DFT results

YbPd (Pm-3m), (100) surface, ending in half a plane of Pd over Yb; r2SCAN meta-GGA; μ$_{loc}$ (topmost Yb atoms): 0.29 μ_B
cobalt palladium antimonide CoPdSb$_2$ (#164), (10$\bar{1}$1) surface plane, outermost layer half a plane of Co, subsurface Sb; r2SCAN meta-GGA; μ$_{loc}$ (topmost Co atoms): 1.83 μ_B
CuMoF6 (P-1), (011) surface, ending in half a plane of Cu over F; r²SCAN+U; μ$_{loc}$ (topmost Cu atoms): 0.70 μ_B; μ$_{loc}$ (topmost Mo atoms): 0.95 μ_B
Na$_2$Cu$_2$Si$_4$O$_{11}$(001) slab (#2), outermost layer O, subsurface Cu; r2SCAN meta-GGA; μ$_{loc}$ (topmost Cu atoms): 0.62 μ_B
ErCu3Fe4O12 (Im-3), (100) surface, ending in half a plane of Fe over 2 O; r²SCAN+U (remark: 4f moments left out); μ$_{loc}$ (topmost Fe atoms): 3.66 μ_B
NdYbS3 (Cmcm), (011) surface, ending in S over S, S and Nd2Yb2; r2SCAN meta-GGA (remark: 4f moments left out); μ$_{loc}$ (topmost Yb atoms): 0.69 μ_B
dysprosium chromium silicide DyCr$_2$Si$_2$ (#139), (101) surface plane, outermost layer half a plane of Dy, subsurface Cr; r2SCAN meta-GGA (remark: 4f moments left out); μ$_{loc}$ (topmost Cr atoms): 3.32 μ_B
tetragonal Mn2CeSi2 (I4/mmm), (103) slab, Mn termination above Si; r2SCAN meta-GGA; μ$_{loc}$ (topmost Mn atoms): 3.82 μ_B; μ$_{loc}$ (topmost Ce atoms): 0.91 μ_B
rubidium manganese oxide RbMnO$_2$ (#2), (100) surface plane, outermost layer Rb, subsurface Rb and Rb; r²SCAN+U; μ$_{loc}$ (topmost Mn atoms): 3.22 μ_B
beta-RbMnCl$_3$·2H$_2$O(021) slab, outermost layer ClH, subsurface RbMnClH$_2$O$_2$; r²SCAN+U; μ$_{loc}$ (topmost Mn atoms): 4.21 μ_B
gold chromium telluride AuCrTe$_4$ (#10), (100) surface plane, outermost layer Te, subsurface Te and AuCr; r²SCAN+rVV10; μ$_{loc}$ (topmost Cr atoms): 3.05 μ_B
manganese rhodium antimonide MnRhSb (#216), (110) surface plane, outermost layer MnRhSb, subsurface MnRhSb; r2SCAN meta-GGA; μ$_{loc}$ (topmost Mn atoms): 4.13 μ_B
V5Ge3 (P63/mcm), (0001) surface, ending in half a plane of V over V3Ge3; r2SCAN meta-GGA; μ$_{loc}$ (topmost V atoms): 1.73 μ_B
zinc gallium vanadium oxide ZnGa$_2$VO$_6$ (#15), (110) surface plane, outermost layer O, subsurface O and V; r²SCAN+U; μ$_{loc}$ (topmost V atoms): 0.75 μ_B
ErCoSi (Pnma), (001) surface, ending in Er over Si; r2SCAN meta-GGA (remark: 4f moments left out); μ$_{loc}$ (topmost Co atoms): 1.47 μ_B
intermetallic LuCr$_4$Al$_8$(110) slab (#139), outermost layer half a plane of Cr, subsurface 2 Al; r2SCAN meta-GGA; μ$_{loc}$ (topmost Cr atoms): 3.39 μ_B